Simulation summary

Q: What does DFT (r2SCAN) give for Mg2ZnSe2S (space group #36) (remark: signs depend on the cell's orientation)?
A: The second-harmonic coefficient (d33) is -4.31 pm/V, the second-harmonic coefficient (d32) is 2.25 pm/V and the second-harmonic coefficient (d31) is 2.13 pm/V.

Q: What does DFT (r2SCAN) give for BaAg3Zn (space group #194)?
A: The unscreened plasma energy of free electrons is 4.57 eV, the least unscreened plasma energy over polarisations is 4.47 eV, the lowest plasmon is 7.52 eV, the plasmonic quality −ε1/ε2 at 633 nm is 0.57, the sunlight absorbed by an opaque piece is 34 % and the daylight through a 10 nm film is 31 %.

Q: What does r²SCAN+rVV10 give for NdHBr2 (space group P63/mmc)?
A: The exfoliation energy is 13.2 meV/Å² and the exfoliation energy without the dispersion term is 2 meV/Å².

Task: estimate the DFT (r2SCAN) result for Sr2YCu3O7 (space group #47).
Answer: log moment slope with log volume 1.01 and hydrostatic bulk modulus 137 GPa